DFT results

We ran r²SCAN on NaTlN (C2/m) and found that its ω$_p$ is 4.02 eV, its rms Fermi velocity ⟨v_F²⟩^(1/2) is 6.59 ×10⁵ m/s, its electrical resistivity times electron MFP is 22.5 ×10⁻¹⁶ Ω m², its ħω_p,min is 2.41 eV, its largest principal plasma frequency is 4.64 eV and its resistivity scaling figure of merit ρλ for the best axis is 18.4 ×10⁻¹⁶ Ω m².
We ran r²SCAN on Mg$_2$In$_2$Te$_5$ (P$\bar{3}$m1) and found that its minimum swap energy ΔE$_{swap}$ over pairs of unlike atoms is 0.04 eV.
When C$_4$H$_6$S$_3$ (P2$_1$/c) is calculated with r2SCAN+rVV10, the hull distance is 113 meV per atom, the cohesion energy is 4.20 eV per atom and the D$_{calc}$ is 1.61 g/cc.
We ran PBEsol on the (1 3 0) face of Ca$_6$CoPd$_8$Si$_3$ (C2/m) (spin-paired calculation) and found that its work function Φ is 2.75 eV.